{"compound": "Al5Cu3La2", "space_group": "Ibam", "method": "DFT-r2SCAN", "ρ × λ (worst axis) [×10⁻¹⁶ Ω m²]": 17.5}
{"compound": "PdNi2Tl", "space_group": "P4/mmm", "method": "DFT-HSE06", "mean density of states in a window of roughly ±0.2 eV centred on EF [states/eV per atom]": 0.334, "spin polarisation of the electronic states near the Fermi level [%]": -18.17, "maximum local spin moment [Bohr magnetons]": 0.926}
{"compound": "Ag2BaSiTe2Se2", "space_group": "Fmm2", "method": "r2SCAN+rVV10", "CBM effective mass [m0]": 0.20}
{"compound": "Hg2AgCs3F9", "space_group": "P-3m1", "method": "DFT-r2SCAN", "absolute local spin moment on Ag including SOC [Bohr magnetons]": 0.46}
{"compound": "P4/nmm WO3(001) on Pm-3m SrTiO3(100)", "method": "r2SCAN+rVV10", "work per unit area to separate the interface into two free surfaces [J m-2]": 1.83, "minimum atom–atom distance between film and substrate [Å]": 1.88, "dipole potential step across the interface [eV]": 4.13}
{"compound": "Pd2PtIrGe4", "space_group": "Pm", "method": "DFT-HSE06", "calculated energy band gap [eV]": 0.0}
{"compound": "Ca2BaTe3", "space_group": "P-3m1", "method": "r2SCAN+SOC", "intrinsic Seebeck coefficient along the a axis at 900 K [uV/K]": -256}
{"compound": "SrAlO4B", "space_group": "Ccc2", "method": "DFT-PBEsol", "magnetization M [μB per atom]": 0.0}
{"compound": "Sc(NO3)2(OH)·3H2O", "space_group": "P-1", "method": "r2SCAN+SOC", "spin-orbit-induced spin splitting in the valence band [meV]": 0.00, "coefficient α of the SOC-induced valence-band spin splitting [eV Å]": 0.00, "spin-orbit-induced spin splitting in the conduction band [meV]": 0.00, "spin-splitting strength α in the conduction band [eV Å]": 0.00}
{"compound": "V3Ge2Sn", "space_group": "P3m1", "method": "mBEEF", "remark": "doubtful", "mean density of states in a window of roughly ±0.4 eV centred on EF [states/eV per atom]": 0.759, "spin polarisation of the electronic states near the Fermi level [%]": 27.44, "maximum local spin moment [Bohr magnetons]": 2.698}
{"compound": "Sr2SiSe2S2", "space_group": "P21/m", "method": "DFT-HSE06", "calculated smallest valence-to-conduction band separation at the same k-point [eV]": 3.53, "calculated band-gap energy (incl. SOC) [eV]": 3.21}
{"compound": "InRhCa3", "space_group": "Fmmm", "method": "DFT-r2SCAN", "C44 [GPa]": 19.2, "C55 [GPa]": 8.9, "C66 [GPa]": 2.5}
{"compound": "AlInNi4La2", "space_group": "P-3m1", "method": "DFT-r2SCAN", "bulk modulus [GPa]": 80}
{"compound": "Sc8OsPt2", "space_group": "C2/m", "method": "DFT-r2SCAN", "cell volume per atom [Å³ per atom]": 20}
{"compound": "defect chalcopyrite zinc gallium telluride", "space_group": "I-4", "system": "aluminum atom occupying a zinc lattice site (AlZn), Δμ at the growth limit of lowest defect ΔHf", "method": "r2SCAN+rVV10 with HSE06 band edges", "remark": "further charges may be stable", "defect formation energy E^f for a mid-gap Fermi level [eV]": 0.26}
{"compound": "SnTiZr", "space_group": "I4/mmm", "method": "DFT-r2SCAN", "4d-projected local density of states at the Fermi level per eV per zirconium atom": 0.75, "3d-projected local density of states at the Fermi level per eV per titanium atom": 0.67, "5s-projected local density of states at the Fermi level per eV per tin atom": 0.003, "5p-projected local density of states at the Fermi level per eV per tin atom": 0.081}